{"formula": "Sr2CoAuN", "sg": "P4/mmm, tetragonal", "xc": "r²SCAN", "remark": "metallic, and in good metals electrons carry most of the heat", "Pugh ratio (K/G)": 1.86, "P-wave velocity VP [km s⁻¹]": 4.10, "S-wave velocity VS [km s⁻¹]": 2.29, "average sound velocity [km s⁻¹]": 2.55, "θ_Debye [K]": 276, "minimum phonon thermal conductivity [W/mK]": 0.64}
{"formula": "HfFeRuGe", "sg": "F-43m, cubic", "xc": "r²SCAN", "Pugh ratio (K/G)": 2.00, "P-wave velocity VP [km s⁻¹]": 5.54, "S-wave velocity VS [km s⁻¹]": 3.03, "average sound velocity [km s⁻¹]": 3.38, "θ_Debye [K]": 416, "minimum phonon thermal conductivity [W/mK]": 1.1}
{"formula": "BaPtV2O8", "sg": "P-3", "xc": "r²SCAN", "Pugh ratio (K/G)": 1.30, "P-wave velocity VP [km s⁻¹]": 3.96, "S-wave velocity VS [km s⁻¹]": 2.44, "average sound velocity [km s⁻¹]": 2.69, "θ_Debye [K]": 329, "minimum phonon thermal conductivity [W/mK]": 0.83}
{"formula": "MgAu2(SO4)4", "sg": "Fdd2", "xc": "r²SCAN", "Pugh ratio (K/G)": 1.92, "P-wave velocity VP [km s⁻¹]": 4.22, "S-wave velocity VS [km s⁻¹]": 2.34, "average sound velocity [km s⁻¹]": 2.60, "θ_Debye [K]": 324, "minimum phonon thermal conductivity [W/mK]": 0.86}
{"formula": "Mn2CrO4", "sg": "C2/c, monoclinic", "xc": "r²SCAN+U", "Pugh ratio (K/G)": 3.00, "P-wave velocity VP [km s⁻¹]": 7.12, "S-wave velocity VS [km s⁻¹]": 3.42, "average sound velocity [km s⁻¹]": 3.84, "θ_Debye [K]": 515, "minimum phonon thermal conductivity [W/mK]": 1.6}
{"formula": "Hf3Zr2Co2", "sg": "C2/m, monoclinic", "xc": "r²SCAN", "remark": "metallic, and in good metals electrons carry most of the heat", "Pugh ratio (K/G)": 2.38, "P-wave velocity VP [km s⁻¹]": 4.17, "S-wave velocity VS [km s⁻¹]": 2.16, "average sound velocity [km s⁻¹]": 2.42, "θ_Debye [K]": 270, "minimum phonon thermal conductivity [W/mK]": 0.66}
{"formula": "YRu2SiP", "sg": "I4mm, tetragonal", "xc": "r²SCAN", "remark": "metallic, and in good metals electrons carry most of the heat", "Pugh ratio (K/G)": 1.61, "P-wave velocity VP [km s⁻¹]": 6.58, "S-wave velocity VS [km s⁻¹]": 3.84, "average sound velocity [km s⁻¹]": 4.26, "θ_Debye [K]": 503, "minimum phonon thermal conductivity [W/mK]": 1.2}
{"formula": "Cu5Au5Al2", "sg": "C2/m, monoclinic", "xc": "r²SCAN", "remark": "metallic, and in good metals electrons carry most of the heat", "Pugh ratio (K/G)": 4.41, "P-wave velocity VP [km s⁻¹]": 3.89, "S-wave velocity VS [km s⁻¹]": 1.62, "average sound velocity [km s⁻¹]": 1.83, "θ_Debye [K]": 224, "minimum phonon thermal conductivity [W/mK]": 0.67}
{"formula": "Zr5TiZn6", "sg": "Cmmm, orthorhombic", "xc": "r²SCAN", "remark": "metallic, and in good metals electrons carry most of the heat", "Pugh ratio (K/G)": 2.19, "P-wave velocity VP [km s⁻¹]": 5.10, "S-wave velocity VS [km s⁻¹]": 2.72, "average sound velocity [km s⁻¹]": 3.04, "θ_Debye [K]": 346, "minimum phonon thermal conductivity [W/mK]": 0.86}
{"formula": "La2Mg4RuPd", "sg": "Amm2", "xc": "r²SCAN", "remark": "metallic, and in good metals electrons carry most of the heat", "Pugh ratio (K/G)": 2.14, "P-wave velocity VP [km s⁻¹]": 4.05, "S-wave velocity VS [km s⁻¹]": 2.18, "average sound velocity [km s⁻¹]": 2.43, "θ_Debye [K]": 252, "minimum phonon thermal conductivity [W/mK]": 0.57}
{"formula": "EuZn2As2", "sg": "P-3m1, trigonal", "xc": "r²SCAN", "Pugh ratio (K/G)": 1.67, "P-wave velocity VP [km s⁻¹]": 4.13, "S-wave velocity VS [km s⁻¹]": 2.39, "average sound velocity [km s⁻¹]": 2.65, "θ_Debye [K]": 283, "minimum phonon thermal conductivity [W/mK]": 0.64}
{"formula": "CaLaPd4Ga2", "sg": "P-6m2", "xc": "r²SCAN", "remark": "metallic, and in good metals electrons carry most of the heat", "Pugh ratio (K/G)": 2.57, "P-wave velocity VP [km s⁻¹]": 3.87, "S-wave velocity VS [km s⁻¹]": 1.96, "average sound velocity [km s⁻¹]": 2.20, "θ_Debye [K]": 241, "minimum phonon thermal conductivity [W/mK]": 0.59}
{"formula": "Na2MgMnO4", "sg": "P2/m, monoclinic", "xc": "r²SCAN+U", "Pugh ratio (K/G)": 1.40, "P-wave velocity VP [km s⁻¹]": 7.86, "S-wave velocity VS [km s⁻¹]": 4.75, "average sound velocity [km s⁻¹]": 5.25, "θ_Debye [K]": 723, "minimum phonon thermal conductivity [W/mK]": 2.1}
{"formula": "Ca2MnRh2", "sg": "Immm, orthorhombic", "xc": "r²SCAN", "remark": "metallic, and in good metals electrons carry most of the heat", "Pugh ratio (K/G)": 2.41, "P-wave velocity VP [km s⁻¹]": 4.70, "S-wave velocity VS [km s⁻¹]": 2.43, "average sound velocity [km s⁻¹]": 2.72, "θ_Debye [K]": 295, "minimum phonon thermal conductivity [W/mK]": 0.71}
{"formula": "Sc2MoNi9", "sg": "P4/mmm, tetragonal", "xc": "r²SCAN", "remark": "metallic, and in good metals electrons carry most of the heat", "Pugh ratio (K/G)": 2.03, "P-wave velocity VP [km s⁻¹]": 6.13, "S-wave velocity VS [km s⁻¹]": 3.34, "average sound velocity [km s⁻¹]": 3.73, "θ_Debye [K]": 483, "minimum phonon thermal conductivity [W/mK]": 1.4}
{"formula": "VOCl3", "sg": "Pnma, orthorhombic", "xc": "r²SCAN+rVV10", "Pugh ratio (K/G)": 2.29, "P-wave velocity VP [km s⁻¹]": 2.50, "S-wave velocity VS [km s⁻¹]": 1.31, "average sound velocity [km s⁻¹]": 1.47, "θ_Debye [K]": 150, "minimum phonon thermal conductivity [W/mK]": 0.34}
{"formula": "Sc4InGeN2", "sg": "P-6m2, hexagonal", "xc": "r²SCAN", "remark": "metallic, and in good metals electrons carry most of the heat", "Pugh ratio (K/G)": 1.46, "P-wave velocity VP [km s⁻¹]": 6.70, "S-wave velocity VS [km s⁻¹]": 4.01, "average sound velocity [km s⁻¹]": 4.44, "θ_Debye [K]": 522, "minimum phonon thermal conductivity [W/mK]": 1.3}
{"formula": "ReP4", "sg": "Pbca, orthorhombic", "xc": "r²SCAN", "Pugh ratio (K/G)": 1.30, "P-wave velocity VP [km s⁻¹]": 7.14, "S-wave velocity VS [km s⁻¹]": 4.40, "average sound velocity [km s⁻¹]": 4.85, "θ_Debye [K]": 576, "minimum phonon thermal conductivity [W/mK]": 1.4}
{"formula": "CaGaIrO6", "sg": "P-31c, trigonal", "xc": "r²SCAN", "Pugh ratio (K/G)": 2.45, "P-wave velocity VP [km s⁻¹]": 5.34, "S-wave velocity VS [km s⁻¹]": 2.75, "average sound velocity [km s⁻¹]": 3.08, "θ_Debye [K]": 395, "minimum phonon thermal conductivity [W/mK]": 1.1}
{"formula": "Zr2TiPt", "sg": "P4/mmm, tetragonal", "xc": "r²SCAN", "remark": "metallic, and in good metals electrons carry most of the heat", "Pugh ratio (K/G)": 3.22, "P-wave velocity VP [km s⁻¹]": 4.49, "S-wave velocity VS [km s⁻¹]": 2.11, "average sound velocity [km s⁻¹]": 2.37, "θ_Debye [K]": 263, "minimum phonon thermal conductivity [W/mK]": 0.67}
{"formula": "V6MoGe2", "sg": "C2/m, monoclinic", "xc": "r²SCAN", "remark": "metallic, and in good metals electrons carry most of the heat", "Pugh ratio (K/G)": 2.28, "P-wave velocity VP [km s⁻¹]": 6.57, "S-wave velocity VS [km s⁻¹]": 3.45, "average sound velocity [km s⁻¹]": 3.86, "θ_Debye [K]": 481, "minimum phonon thermal conductivity [W/mK]": 1.3}
{"formula": "CaPdSn", "sg": "Pnma", "xc": "r²SCAN", "remark": "metallic, and in good metals electrons carry most of the heat", "Pugh ratio (K/G)": 2.80, "P-wave velocity VP [km s⁻¹]": 4.09, "S-wave velocity VS [km s⁻¹]": 2.01, "average sound velocity [km s⁻¹]": 2.26, "θ_Debye [K]": 238, "minimum phonon thermal conductivity [W/mK]": 0.56}
{"formula": "Ba2Sr6Pt", "sg": "Fm-3m, cubic", "xc": "r²SCAN", "remark": "metallic, and in good metals electrons carry most of the heat", "Pugh ratio (K/G)": 1.82, "P-wave velocity VP [km s⁻¹]": 2.44, "S-wave velocity VS [km s⁻¹]": 1.38, "average sound velocity [km s⁻¹]": 1.53, "θ_Debye [K]": 122, "minimum phonon thermal conductivity [W/mK]": 0.21}
{"formula": "V4Si2C", "sg": "Pbam, orthorhombic", "xc": "r²SCAN", "remark": "metallic, and in good metals electrons carry most of the heat", "Pugh ratio (K/G)": 1.66, "P-wave velocity VP [km s⁻¹]": 8.41, "S-wave velocity VS [km s⁻¹]": 4.86, "average sound velocity [km s⁻¹]": 5.40, "θ_Debye [K]": 698, "minimum phonon thermal conductivity [W/mK]": 1.9}